Rb2La2Sb2O [Imm2] | MACE-MPA-0 (machine-learned potential) | cell volume (Z = 2): 452.7 Å³ | volume per atom: 32.33 Å³
CoNi2Ga6 [P-3m1] | DFT-r2SCAN | cell volume: 133.1 Å³ | number of atoms in the cell: 9
MnCuAl2 [P4/mmm, No. 123] | DFT-r2SCAN | cell volume (Z = 1): 53.32 Å³
CsNi2Se3 [R-3m, No. 166] | r²SCAN+rVV10 | cell volume (hexagonal axes): 895.3 Å³ | number of atoms in the cell: 36 | volume per atom: 24.87 Å³
Mg3Hg3As2P [P-6, No. 174] | PET-OMat-S (machine-learned potential) | cell volume (9 atoms): 196.0 Å³ | volume per atom: 21.78 Å³
Sn2Ga2O5 [P-3m1, No. 164] | rev-vdW-DF2 | cell volume (9 atoms): 115.4 Å³ | volume per atom: 12.82 Å³
Cu2SnS3 [Cmc21, No. 36] | DFT-PBEsol | cell volume (24 atoms): 468.7 Å³
ε1-Cu3Ge | PET-MAD-S 1.6 (machine-learned potential) | cell volume: 98.40 Å³ | number of atoms in the cell: 8
W5N6 [P63/mcm, No. 193] | DFT-HSE06 | cell volume (Z = 2): 228.6 Å³ | volume per atom: 10.39 Å³
Y2SbTe [P4/mmm, No. 123] | PET-OMAD-S (machine-learned potential) | cell volume (Z = 1): 112.6 Å³
MgScPt [I4mm, No. 107] | r²SCAN+rVV10 | cell volume: 110.6 Å³ | number of formula units Z: 2 | volume per atom: 18.44 Å³
BaCa [P4/mmm] | AM05 | cell volume: 102.3 Å³ | number of formula units Z: 1